Simulation summary

Crystal  Symmetry  Method  Remark  ω_max(Γ) [cm-1]
AgCuIn2Te4  I-4  r2SCAN+rVV10  without LO-TO splitting  175